DFT results

| Crystal | Space group | System | Method | Remark | Result |
|---|---|---|---|---|---|
| monoclinic Ca2La4CoNi3 | Cm | +1% biaxial strain in the (001) plane | hybrid DFT (HSE06) | - | density of electronic states g(E) within roughly 0.2 eV on either side of the Fermi level 0.680 states/eV per atom; E_strained − E_unstrained 1.380 meV per atom; avg. in-plane stress (+ = tension) 0.788 GPa |
| rutile VO2 | P42/mnm | +1% uniaxial strain along [110] | DFT (PBEsol) | - | density of electronic states g(E) within roughly 0.2 eV on either side of the Fermi level 0.513 states/eV per atom; spin polarisation near the Fermi level 79.35 %; maximum atom-resolved spin moment 0.862 μ_B; E_strained − E_unstrained 1.414 meV per atom; σ_uniaxial (tensile > 0) 4.573 GPa |
| tetragonal Mo4Ru5Al | P4/mmm | - | BEEF-vdW | - | density of electronic states g(E) within roughly 0.2 eV on either side of the Fermi level 1.021 states/eV per atom |
| CaAuInGa | C2/m | (100) surface, 10.4 Å film | DFT (PBEsol) | doubtful | density of electronic states g(E) within roughly 0.2 eV on either side of the Fermi level 0.380 states/eV per atom |
| tetragonal Co2PtNi | I4/mmm | -3% biaxial strain in the (100) plane | rMS-RPBEl | - | density of electronic states g(E) within roughly 0.2 eV on either side of the Fermi level 0.778 states/eV per atom; average v_F 3.860 10⁵ m/s; spin polarisation near the Fermi level -60.28 %; maximum atom-resolved spin moment 1.980 μ_B |
| rhombohedral TiNi2Si3 | R3m | at 4.5 GPa | DFT-LDA | - | density of electronic states g(E) within roughly 0.2 eV on either side of the Fermi level 0.272 states/eV per atom |
| Ba2IrZnS6 | Fm-3m | - | WC | - | density of electronic states g(E) within roughly 0.2 eV on either side of the Fermi level 1.240 states/eV per atom |
| Nb2BSb | P63/mmc | - | hybrid DFT (HSE06) | - | density of electronic states g(E) within roughly 0.2 eV on either side of the Fermi level 0.264 states/eV per atom |